Calculated properties

1. VNi6Al (Fm-3m), (111) surface, slab: large: r²SCAN r²SCAN adsorption energy of H -0.896 eV, ΔE_ads(CO) at the r²SCAN level -2.21 eV, ΔE(H*) − ΔE(CO*) computed with r2SCAN 1.32 eV
2. hexagonal Zr5Ge3 (P63/mcm), (10-10) surface, slab: large: r²SCAN r²SCAN adsorption energy of H -1.39 eV